Simulation summary

formula	symmetry	theory	result
V₄W₄SnSi₃	#215	DFT-PBE	conventional cell volume 216.1 Å³; number of formula units Z 1
Rb₂PtF₆	#225	DFT (r2SCAN)	cell volume V (Z = 4) 625.2 Å³
Ta₂Re₄Mo	#12	optB86b-vdW	volume of the conventional unit cell (14 atoms) 220.1 Å³; volume per atom 15.72 Å³
Ge₂Y₂Te₅	#164	rev-vdW-DF2	unit-cell volume 278.1 Å³; number of formula units Z 1
orpiment (As₂S₃)	#14	rVV10	cell volume V (20 atoms) 476.2 Å³; volume per atom 23.81 Å³
TiMo₄	#166	DFT-PBEsol	cell volume V (hexagonal axes) 236.4 Å³; number of formula units Z 3; volume per atom 15.76 Å³
demicheleite-(Cl) (BiSCl)	-	DFT (r2SCAN)	volume of the unit cell (Z = 4) 327.0 Å³
WMo₂	#164	PET-MAD-S 1.6 (machine-learned potential)	conventional cell volume 47.67 Å³; number of atoms in the cell 3
Mg₂ZnS₂Te	#36	HSE12	unit cell volume 592.6 Å³; number of atoms in the cell 24
MgBH₃	#62	DFT (r2SCAN)	volume of the unit cell (20 atoms) 178.2 Å³
ordered Cd₀.₂₅Hg₀.₇₅S	#38	PET-OMAD-S (machine-learned potential)	volume of the conventional unit cell 402.7 Å³; number of atoms in the cell 16
Ti₅MoAu₂	#115	PET-OMat-S (machine-learned potential)	volume of the unit cell (8 atoms) 131.7 Å³
Hg₂GeSiAs₄	#82	DFT (r2SCAN)	cell volume 395.8 Å³; number of atoms in the cell 16
PtPdAgGa	#35	hybrid DFT (HSE06)	conventional cell volume (8 atoms) 123.0 Å³
TaZrCGe	#187	DFT (r2SCAN)	volume of the unit cell 121.8 Å³; number of formula units Z 2; volume per atom 15.22 Å³
rock salt NbC	-	DFT-PBE	unit cell volume (8 atoms) 90.08 Å³